{"formula": "CdPb3SeTe3", "sg": "R3m, #160", "xc": "r2SCAN", "mean electron mass [m_e]": 0.20}
{"formula": "MoHgInF6", "sg": "P312, #149", "xc": "mBEEF", "hole mass (harmonic mean over directions) [m_e]": 2.667, "largest spin moment on one atom [μB]": 0.886}
{"formula": "HfO2", "sg": "Pca21", "case": "Mg on Hf's site next to Ta on Hf's site", "xc": "r2SCAN", "remark": "some electrons of Mg_Hf–Ta_Hf(-5) may be the host's own; Mg_Hf–Ta_Hf(-5) may not be converged; some electrons of Mg_Hf–Ta_Hf(-6) may be the host's own; Mg_Hf–Ta_Hf(-6) may not be converged", "transition level above valence band (-5/-6) [eV]": 5.08}
{"formula": "BaCuSn3", "sg": "I4mm, #107", "xc": "HSE06", "bulk modulus [GPa]": 50}
{"formula": "L12 CrPd3", "case": "uniaxial strain ε = -1.5% along [001]", "xc": "r2SCAN", "volume [Å³/atom]": 14.7}
{"formula": "MgZn2BeS4", "sg": "I-42m", "case": "temperature: 300", "xc": "Boltzmann equation in r²SCAN+rVV10", "mean lattice thermal conductivity in r2SCAN with dispersion forces at 300 K [W/(m K)]": 17.7, "lattice thermal conductivity in its worst direction at 300 K by the Boltzmann equation in r2SCAN [W/(m K)]": 15.83, "ratio of the best direction's lattice thermal conductivity to the worst's at 300 K by the Boltzmann equation in r2SCAN": 1.17, "mean width of the phonons, as a share of their frequency, at 300 K by the Boltzmann equation in r2SCAN [%]": 0.75, "share of the lattice thermal conductivity that is tunnelling between modes at 300 K by the Boltzmann equation in r2SCAN [%]": 0.63}
{"formula": "K3Ag3As2", "sg": "R-3m, #166", "xc": "r²SCAN+rVV10", "energy of formation [eV/atom]": -0.42}
{"formula": "BaYAuSe3", "sg": "C2/m, #12", "xc": "r²SCAN+rVV10", "electrons per atom (filled shells, Ba 5p)": 6.0, "band centre from the valence band top (filled shells, Ba 5p) [eV]": -12.97, "electrons per atom (filled shells, Y 4d)": 1.8, "electrons per atom (filled shells, Au 5d)": 9.7, "band centre from the valence band top (filled shells, Au 5d) [eV]": -3.70, "electrons per atom (filled shells, Se 4p)": 4.9}
{"formula": "SrPtGa2", "sg": "Cmcm", "xc": "r2SCAN", "mean Bader basin volume (Sr) [Å³]": 18.9, "mean Bader basin volume (Pt) [Å³]": 27.6, "mean Bader basin volume (Ga) [Å³]": 20.4}
{"formula": "TaVGe4", "sg": "C2/m", "xc": "r2SCAN", "shear modulus [GPa]": 122, "Young's modulus [GPa]": 289, "Poisson ratio": 0.18, "density [g/cm³]": 9.43, "hydrostatic bulk modulus [GPa]": 153, "universal anisotropy index": 0.77}
{"formula": "HfPd5Pt6", "sg": "P2/m, #10", "xc": "r2SCAN", "permittivity at 633 nm (ε1)": -14, "permittivity at 633 nm (ε2)": 23}
{"formula": "ZrCrMn", "sg": "Imma, #74", "xc": "r2SCAN", "interband ε2 (0.5 eV)": 48, "interband ε2 (0.75 eV)": 46, "interband ε2 (1 eV)": 43, "interband ε2 (1.25 eV)": 34, "interband ε2 (1.5 eV)": 29, "interband ε2 (2 eV)": 24}
{"formula": "Sc6IrGe2", "sg": "P-62m, #189", "xc": "r2SCAN", "wavelength (dip in reflectance) [nm]": 400, "reflectance (dip in reflectance) [%]": 39}
{"formula": "NdAlH6", "sg": "R-3m, #166", "xc": "SevenNet-l3i5 (machine-learned potential)", "remark": "not the ground state", "energy of formation [eV/atom]": -0.28}
{"formula": "juangodoyite Na2Cu(CO3)2", "xc": "r2SCAN", "mean electron mass [m_e]": 15.00}
{"formula": "Nd4O4Se3", "sg": "Amm2, #38", "xc": "r²SCAN shifted to the HSE06 gap", "refractive index at long wavelengths": 2.63, "electronic permittivity": 6.92, "refractive index at 589 nm": 3.17, "birefringence at long wavelengths": 1.022, "birefringence at 589 nm": 2.071, "onset of direct absorption at 1 per μm [eV]": 2.37}
{"formula": "Sc2ZrIr3", "sg": "P4/mmm", "xc": "r2SCAN", "states at Fermi level with spin-orbit coupling [per eV per atom]": 0.39, "cohesive energy with spin-orbit coupling [eV/atom]": 6.48}
{"formula": "Sr2SeH2", "sg": "I4/mmm", "xc": "LDA", "remark": "doubtful", "mean electron mass [m_e]": 0.35}
{"formula": "Sr2Sb2O2Se3", "sg": "C2/m, #12", "case": "n-type conduction", "xc": "HSE06 + spin-orbit coupling", "highest power factor over relaxation time (300 K) [×10¹⁰ W/(m K² s)]": 13, "highest power factor over relaxation time (600 K) [×10¹⁰ W/(m K² s)]": 36, "highest power factor over relaxation time (900 K) [×10¹⁰ W/(m K² s)]": 58}
{"formula": "Cs2Sr(TeO3)2", "sg": "R-3m, #166", "xc": "r2SCAN", "hole mass (in the ab plane) [m_e]": 17, "hole mass (along c) [m_e]": 1.8}
{"formula": "α-Al2O3", "sg": "R-3c", "case": "Ge on Al's site next to a vacancy of O", "xc": "r2SCAN", "remark": "Ge_Al–v_O(-3) can rearrange into a lower defect; Ge_Al–v_O can rearrange into a lower defect", "transition level above valence band (-2/-3) [eV]": 6.32}
{"formula": "CdOI2", "sg": "P21/c, #14", "xc": "r²SCAN+rVV10", "density [g/cm³]": 5.14, "energy above competing phases [meV/atom]": 49, "cohesive energy [eV/atom]": 2.41}
{"formula": "Ni2SnSb", "sg": "P-6m2, #187", "xc": "r2SCAN", "interband ε2 (0.5 eV)": 47, "interband ε2 (0.75 eV)": 26, "interband ε2 (1 eV)": 20, "interband ε2 (1.25 eV)": 17, "interband ε2 (1.5 eV)": 16, "interband ε2 (2 eV)": 15}
{"formula": "Cr4AgZnTe2Se6", "sg": "R3m, #160", "xc": "r2SCAN", "density [g/cm³]": 5.834, "mean distance to the nearest neighbour [Å]": 2.532, "lattice constant a [Å]": 7.646, "lattice constant c [Å]": 18.72, "mean distance from Te to its 4 nearest neighbours [Å]": 2.695, "mean distance from Se to its 4 nearest neighbours [Å]": 2.547}
{"formula": "Ga2SbSe4", "sg": "P4/nnc, #126", "case": "Cl_Se defect, at the chemical potential limit most favorable to the defect", "xc": "r²SCAN+rVV10 with HSE06 band edges", "formation energy with Fermi level at valence band top (charge +1) [eV]": -0.35, "formation energy with Fermi level at valence band top (charge -1) [eV]": 3.20}
{"formula": "Hf2MoRe", "sg": "Fm-3m", "xc": "r2SCAN", "density [g/cm³]": 14.98, "energy above competing phases [meV/atom]": 122, "cohesive energy [eV/atom]": 6.61, "states at Fermi level [per eV per atom]": 1.27}
{"formula": "Cs3BiO4", "sg": "Imm2, #44", "xc": "r²SCAN+rVV10", "calculated band gap [eV]": 2.56}
{"formula": "Rb3CePr2S6", "sg": "C2/m", "xc": "r²SCAN+rVV10", "electron density of states mass [m_e]": 1.1, "effective density of conduction states at 300 K [per cm³]": 2.7e+19, "distance to the next conduction band of its spin [eV]": 0.19, "distance to the conduction bottom of the other spin [eV]": 0.05, "hole density of states mass [m_e]": 19, "effective density of valence states at 300 K [per cm³]": 2e+21}
{"formula": "Pt2GeSi", "sg": "P4/nmm", "xc": "PET-OMat-S (machine-learned potential)", "bulk modulus [GPa]": 153}
{"formula": "Ba5Nb4O15", "sg": "P-3m1, #164", "xc": "r2SCAN", "highest phonon frequency [cm-1]": 855, "highest longitudinal phonon frequency at gamma [cm-1]": 855, "mean phonon frequency [cm-1]": 309, "Debye temperature of the mean phonon frequency [K]": 593, "widest phonon gap [cm-1]": 39, "zero point energy [meV/atom]": 57.5}
{"formula": "Bi2VO4", "sg": "P2/m", "xc": "r²SCAN+U+rVV10", "remark": "the magnetic order is undecided", "largest atomic moment [μB]": 1.81, "magnetisation [T]": 0.14, "size of the spin polarisation at Fermi level [%]": 8, "lead of parallel spins over the best other order [meV per magnetic atom]": -14}
{"formula": "C13H13Cl3N2OPt", "sg": "P-1, #2", "xc": "r²SCAN+rVV10", "electrons per atom (filled shells, C 2p)": 2.7, "band centre from the valence band top (filled shells, C 2p) [eV]": -4.98, "electrons per atom (filled shells, O 2p)": 4.6, "band centre from the valence band top (filled shells, O 2p) [eV]": -3.06, "electrons per atom (filled shells, Cl 3p)": 5.4, "band centre from the valence band top (filled shells, Cl 3p) [eV]": -1.85}